First-principles data

Compound	Symmetry	Method	Result	measured
AlB6N4Sb3	Cm	DFT (PBEsol)	density 5.048 g/cm³; mean distance to the nearest neighbour 1.815 Å; lattice constant a 7.875 Å; lattice constant b 2.688 Å; lattice constant c 15.96 Å; β of the conventional cell 91.70 °	-
CuMnCr2O6	P1	DFT (r2SCAN)	density 5.51 g/cm³; energy above competing phases 26 meV/atom; cohesive energy 5.06 eV/atom; states at Fermi level 0.10 per eV per atom	-
RbICl2	R-3m	DFT (r2SCAN)	density 3.497 g/cm³; mean distance to the nearest neighbour 2.810 Å; lattice constant a 6.136 Å; lattice constant c 12.38 Å; mean distance from the Rb site to its 8 nearest neighbours 3.591 Å	-
Cs2AuBr	Fm-3m	DFT (PBE)	density 5.31 g/cm³; energy above competing phases 31 meV/atom; cohesive energy 2.50 eV/atom	-
HfSn2O4	P42/mbc	DFT (r2SCAN)	density 6.62 g/cm³; cohesive energy 5.82 eV/atom	-
TaW2B4	Immm	DFT (r2SCAN)	density 14.32 g/cm³; energy above competing phases 29 meV/atom; cohesive energy 7.46 eV/atom; states at Fermi level 0.30 per eV per atom	-
YIr4B4	P4_2/nmc	DFT (r2SCAN)	density 13.93 g/cm³; energy above competing phases 71 meV/atom; cohesive energy 6.93 eV/atom; states at Fermi level 0.37 per eV per atom	-
ThRhAl	Pnma	DFT (r2SCAN)	density 9.74 g/cm³; cohesive energy 5.91 eV/atom; states at Fermi level 0.598 per eV per atom	-
LiYZnPo3	Cmc2_1	r²SCAN+rVV10	density 6.70 g/cm³; energy above competing phases 62 meV/atom; cohesive energy 3.36 eV/atom	-
Mn2VO5	P-1	r²SCAN+U	density 4.69 g/cm³	-
TbOBr	P4/nmm	r²SCAN+rVV10	density 7.02 g/cm³; energy above competing phases -125 meV/atom	-
SeOBr2	P21/c	r²SCAN+D4	density 3.70 g/cm³; energy above competing phases 30 meV/atom	SeOBr2 (phase not stated): density 3.5 g/cm³
Pd3Tl2Se2	R-3m	DFT (PBE)	density 9.57 g/cm³; energy above competing phases -16 meV/atom; cohesive energy 3.26 eV/atom; states at Fermi level 0.54 per eV per atom	-
RaO	Fm-3m	r²SCAN+rVV10	density 8.68 g/cm³; energy above competing phases -577 meV/atom; cohesive energy 4.86 eV/atom	-
NaFe2NbO6	R3	r²SCAN+U	density 4.87 g/cm³; energy above competing phases 60 meV/atom	-
BAlN2	R3m	DFT (PBEsol)	density 3.333 g/cm³; mean distance to the nearest neighbour 1.642 Å; lattice constant a 2.847 Å; lattice constant c 14.01 Å; mean distance from the B site to its 4 nearest neighbours 1.674 Å	-
MnPtGe2O6	Cmmm	DFT (r2SCAN)	density 7.80 g/cm³; energy above competing phases 185 meV/atom; cohesive energy 4.88 eV/atom; states at Fermi level 0.06 per eV per atom	-
Hf3Zn4Ge2	P-62m	DFT (r2SCAN)	density 10.51 g/cm³; cohesive energy 4.00 eV/atom; states at Fermi level 0.57 per eV per atom	-
LiSbF6	R-3	DFT (PBE)	density 3.42 g/cm³; energy above competing phases -134 meV/atom; cohesive energy 3.91 eV/atom	-
YPaIr2Ge4	Immm	DFT (r2SCAN)	density 10.93 g/cm³; cohesive energy 5.82 eV/atom; states at Fermi level 0.467 per eV per atom	-
Rb2CuF6	I4/mmm	DFT (r2SCAN)	density 3.85 g/cm³; cohesive energy 3.40 eV/atom	-
witherite (BaCO3)	Pnma	DFT (PBE)	density 4.16 g/cm³; cohesive energy 6.11 eV/atom	density 4.29 g/cm³ (witherite)
MAX-phase Zr2InN	-	r²SCAN+rVV10	density 7.45 g/cm³; energy above competing phases -15 meV/atom; cohesive energy 6.10 eV/atom; states at Fermi level 0.38 per eV per atom	density 7.53 g/cm³ (theoretical density from lattice parameters)
InC2N3	Ama2	optB86b-vdW	density 3.02 g/cm³; energy above competing phases 333 meV/atom	-